Simulation summary

With DFT-r2SCAN, we obtain for CrB [Cmcm] a vibrational free energy (50 K) of 86 meV/atom, a vibrational free energy (100 K) of 86 meV/atom, a vibrational free energy (200 K) of 82 meV/atom, a vibrational free energy (298 K) of 72 meV/atom, a vibrational free energy (600 K) of 10 meV/atom and a vibrational free energy (1000 K) of -126 meV/atom.
Calculations on BiO(IO3) [Pca21] with r²SCAN+rVV10 yield a vibrational free energy (50 K) of 56 meV/atom, a vibrational free energy (100 K) of 53 meV/atom, a vibrational free energy (200 K) of 39 meV/atom, a vibrational free energy (298 K) of 17 meV/atom, a vibrational free energy (600 K) of -89 meV/atom and a vibrational free energy (1000 K) of -286 meV/atom.
Calculations on Au3O2(CO3)2 [P21/c] with DFT-r2SCAN yield a vibrational free energy (50 K) of 92 meV/atom, a vibrational free energy (100 K) of 89 meV/atom, a vibrational free energy (200 K) of 78 meV/atom, a vibrational free energy (298 K) of 61 meV/atom, a vibrational free energy (600 K) of -25 meV/atom and a vibrational free energy (1000 K) of -189 meV/atom.
Calculations on InAlO3 [P63/mmc] with DFT-r2SCAN yield a vibrational free energy (50 K) of 76 meV/atom, a vibrational free energy (100 K) of 75 meV/atom, a vibrational free energy (200 K) of 68 meV/atom, a vibrational free energy (298 K) of 56 meV/atom, a vibrational free energy (600 K) of -17 meV/atom and a vibrational free energy (1000 K) of -169 meV/atom.
With r²SCAN+U, we obtain for delafossite AgFeO2 [R-3m] a vibrational free energy (50 K) of 57 meV/atom, a vibrational free energy (100 K) of 54 meV/atom, a vibrational free energy (200 K) of 42 meV/atom, a vibrational free energy (298 K) of 23 meV/atom, a vibrational free energy (600 K) of -76 meV/atom and a vibrational free energy (1000 K) of -264 meV/atom.
Calculations on Ca2CdAs2 [Cmc21] with r²SCAN+rVV10 yield a vibrational free energy (50 K) of 26 meV/atom, a vibrational free energy (100 K) of 22 meV/atom, a vibrational free energy (200 K) of 0.0 meV/atom, a vibrational free energy (298 K) of -33 meV/atom, a vibrational free energy (600 K) of -178 meV/atom and a vibrational free energy (1000 K) of -429 meV/atom.
Calculations on C2H3BF4LiN [P21/c] with r²SCAN+rVV10 yield a vibrational free energy (50 K) of 148 meV/atom, a vibrational free energy (100 K) of 145 meV/atom, a vibrational free energy (200 K) of 135 meV/atom, a vibrational free energy (298 K) of 119 meV/atom, a vibrational free energy (600 K) of 43 meV/atom and a vibrational free energy (1000 K) of -102 meV/atom.
Calculations on KBS2O8 [P4/ncc] with DFT-r2SCAN yield a vibrational free energy (50 K) of 104 meV/atom, a vibrational free energy (100 K) of 102 meV/atom, a vibrational free energy (200 K) of 94 meV/atom, a vibrational free energy (298 K) of 80 meV/atom, a vibrational free energy (600 K) of 9 meV/atom and a vibrational free energy (1000 K) of -134 meV/atom.
Calculations on PbS [Pnma] with r²SCAN+rVV10 yield a vibrational free energy (50 K) of 21 meV/atom, a vibrational free energy (100 K) of 14 meV/atom, a vibrational free energy (200 K) of -15 meV/atom, a vibrational free energy (298 K) of -55 meV/atom, a vibrational free energy (600 K) of -221 meV/atom and a vibrational free energy (1000 K) of -501 meV/atom.
Calculations on C2H6N4O [P21/c] with r²SCAN+rVV10 yield a vibrational free energy (50 K) of 217 meV/atom, a vibrational free energy (100 K) of 215 meV/atom, a vibrational free energy (200 K) of 209 meV/atom, a vibrational free energy (298 K) of 199 meV/atom, a vibrational free energy (600 K) of 147 meV/atom and a vibrational free energy (1000 K) of 42 meV/atom.
With DFT-r2SCAN, we obtain for Ca2ZnAs2 [Cmc21] a vibrational free energy (50 K) of 28 meV/atom, a vibrational free energy (100 K) of 24 meV/atom, a vibrational free energy (200 K) of 4 meV/atom, a vibrational free energy (298 K) of -26 meV/atom, a vibrational free energy (600 K) of -165 meV/atom and a vibrational free energy (1000 K) of -408 meV/atom.
With DFT-r2SCAN, we obtain for SiO2 [R-3] a vibrational free energy (50 K) of 105 meV/atom, a vibrational free energy (100 K) of 104 meV/atom, a vibrational free energy (200 K) of 97 meV/atom, a vibrational free energy (298 K) of 85 meV/atom, a vibrational free energy (600 K) of 19 meV/atom and a vibrational free energy (1000 K) of -118 meV/atom.
Calculations on TlBa2NbO6 [I4/m] with DFT-r2SCAN yield a vibrational free energy (50 K) of 49 meV/atom, a vibrational free energy (100 K) of 46 meV/atom, a vibrational free energy (200 K) of 30 meV/atom, a vibrational free energy (298 K) of 6 meV/atom, a vibrational free energy (600 K) of -107 meV/atom and a vibrational free energy (1000 K) of -314 meV/atom.
Calculations on BaLa2O4 [Pnma] with DFT-r2SCAN yield a vibrational free energy (50 K) of 41 meV/atom, a vibrational free energy (100 K) of 38 meV/atom, a vibrational free energy (200 K) of 22 meV/atom, a vibrational free energy (298 K) of -4 meV/atom, a vibrational free energy (600 K) of -123 meV/atom and a vibrational free energy (1000 K) of -340 meV/atom.
With DFT-r2SCAN, we obtain for TaPt3 [Pmmn] a vibrational free energy (50 K) of 22 meV/atom, a vibrational free energy (100 K) of 17 meV/atom, a vibrational free energy (200 K) of -7 meV/atom, a vibrational free energy (298 K) of -43 meV/atom, a vibrational free energy (600 K) of -197 meV/atom and a vibrational free energy (1000 K) of -461 meV/atom.
Calculations on KZnAs [P-6m2] with r²SCAN+rVV10 yield a vibrational free energy (50 K) of 25 meV/atom, a vibrational free energy (100 K) of 19 meV/atom, a vibrational free energy (200 K) of -4 meV/atom, a vibrational free energy (298 K) of -39 meV/atom, a vibrational free energy (600 K) of -189 meV/atom and a vibrational free energy (1000 K) of -448 meV/atom.
Calculations on RbCdBr3 [Pnma] with r²SCAN+rVV10 yield a vibrational free energy (50 K) of 15 meV/atom, a vibrational free energy (100 K) of 7 meV/atom, a vibrational free energy (200 K) of -26 meV/atom, a vibrational free energy (298 K) of -70 meV/atom, a vibrational free energy (600 K) of -250 meV/atom and a vibrational free energy (1000 K) of -550 meV/atom.
With DFT-r2SCAN, we obtain for ScPt2Si [Cmcm] a vibrational free energy (50 K) of 34 meV/atom, a vibrational free energy (100 K) of 30 meV/atom, a vibrational free energy (200 K) of 11 meV/atom, a vibrational free energy (298 K) of -18 meV/atom, a vibrational free energy (600 K) of -149 meV/atom and a vibrational free energy (1000 K) of -383 meV/atom.
Calculations on C6H4N10S2Zn [C2/c] with r²SCAN+rVV10 yield a vibrational free energy (50 K) of 156 meV/atom, a vibrational free energy (100 K) of 154 meV/atom, a vibrational free energy (200 K) of 145 meV/atom, a vibrational free energy (298 K) of 132 meV/atom, a vibrational free energy (600 K) of 67 meV/atom and a vibrational free energy (1000 K) of -62 meV/atom.
With DFT-r2SCAN, we obtain for Cu2MnTe2 [F-43m] a vibrational free energy (50 K) of 21 meV/atom, a vibrational free energy (100 K) of 14 meV/atom, a vibrational free energy (200 K) of -13 meV/atom, a vibrational free energy (298 K) of -51 meV/atom, a vibrational free energy (600 K) of -214 meV/atom and a vibrational free energy (1000 K) of -489 meV/atom.
Calculations on CuGaSeS [I212121] with DFT-r2SCAN yield a vibrational free energy (50 K) of 34 meV/atom, a vibrational free energy (100 K) of 30 meV/atom, a vibrational free energy (200 K) of 11 meV/atom, a vibrational free energy (298 K) of -18 meV/atom, a vibrational free energy (600 K) of -149 meV/atom and a vibrational free energy (1000 K) of -382 meV/atom.
Calculations on TiV2MoO6 [R3] with r²SCAN+U yield a vibrational free energy (50 K) of 68 meV/atom, a vibrational free energy (100 K) of 67 meV/atom, a vibrational free energy (200 K) of 61 meV/atom, a vibrational free energy (298 K) of 47 meV/atom, a vibrational free energy (600 K) of -31 meV/atom and a vibrational free energy (1000 K) of -190 meV/atom.
Calculations on BiIrO4 [C2/c] with DFT-r2SCAN yield a vibrational free energy (50 K) of 62 meV/atom, a vibrational free energy (100 K) of 60 meV/atom, a vibrational free energy (200 K) of 49 meV/atom, a vibrational free energy (298 K) of 31 meV/atom, a vibrational free energy (600 K) of -63 meV/atom and a vibrational free energy (1000 K) of -244 meV/atom.
Calculations on BaB2Se4 [Cc] with r²SCAN+rVV10 yield a vibrational free energy (50 K) of 48 meV/atom, a vibrational free energy (100 K) of 44 meV/atom, a vibrational free energy (200 K) of 24 meV/atom, a vibrational free energy (298 K) of -5 meV/atom, a vibrational free energy (600 K) of -131 meV/atom and a vibrational free energy (1000 K) of -356 meV/atom.
Calculations on Sr2NiN2 [I4/mmm] with DFT-r2SCAN yield a vibrational free energy (50 K) of 48 meV/atom, a vibrational free energy (100 K) of 45 meV/atom, a vibrational free energy (200 K) of 31 meV/atom, a vibrational free energy (298 K) of 7 meV/atom, a vibrational free energy (600 K) of -106 meV/atom and a vibrational free energy (1000 K) of -313 meV/atom.
Calculations on skutterudite RhP3 with DFT-r2SCAN yield a vibrational free energy (50 K) of 58 meV/atom, a vibrational free energy (100 K) of 57 meV/atom, a vibrational free energy (200 K) of 50 meV/atom, a vibrational free energy (298 K) of 34 meV/atom, a vibrational free energy (600 K) of -52 meV/atom and a vibrational free energy (1000 K) of -222 meV/atom.
Calculations on IrSF [R3m] with r²SCAN+rVV10 yield a vibrational free energy (50 K) of 49 meV/atom, a vibrational free energy (100 K) of 46 meV/atom, a vibrational free energy (200 K) of 34 meV/atom, a vibrational free energy (298 K) of 12 meV/atom, a vibrational free energy (600 K) of -93 meV/atom and a vibrational free energy (1000 K) of -291 meV/atom.
Calculations on CsUCl4 [C2/c] with r²SCAN+U yield a vibrational free energy (50 K) of 22 meV/atom, a vibrational free energy (100 K) of 15 meV/atom, a vibrational free energy (200 K) of -13 meV/atom, a vibrational free energy (298 K) of -52 meV/atom, a vibrational free energy (600 K) of -215 meV/atom and a vibrational free energy (1000 K) of -491 meV/atom.
Calculations on Nb4NiSi [P4/mcc] with DFT-r2SCAN yield a vibrational free energy (50 K) of 39 meV/atom, a vibrational free energy (100 K) of 36 meV/atom, a vibrational free energy (200 K) of 22 meV/atom, a vibrational free energy (298 K) of -3 meV/atom, a vibrational free energy (600 K) of -119 meV/atom and a vibrational free energy (1000 K) of -333 meV/atom.
Calculations on double perovskite Ba2ErRuO6 with DFT-r2SCAN yield a vibrational free energy (50 K) of 54 meV/atom, a vibrational free energy (100 K) of 52 meV/atom, a vibrational free energy (200 K) of 39 meV/atom, a vibrational free energy (298 K) of 17 meV/atom, a vibrational free energy (600 K) of -87 meV/atom and a vibrational free energy (1000 K) of -282 meV/atom.
With DFT-r2SCAN, we obtain for Ag2Zn(CO3)2 [R-3] a vibrational free energy (50 K) of 88 meV/atom, a vibrational free energy (100 K) of 85 meV/atom, a vibrational free energy (200 K) of 72 meV/atom, a vibrational free energy (298 K) of 52 meV/atom, a vibrational free energy (600 K) of -43 meV/atom and a vibrational free energy (1000 K) of -220 meV/atom.
With r²SCAN+rVV10, we obtain for SrCaSeS [R3m] a vibrational free energy (50 K) of 29 meV/atom, a vibrational free energy (100 K) of 26 meV/atom, a vibrational free energy (200 K) of 7 meV/atom, a vibrational free energy (298 K) of -24 meV/atom, a vibrational free energy (600 K) of -159 meV/atom and a vibrational free energy (1000 K) of -398 meV/atom.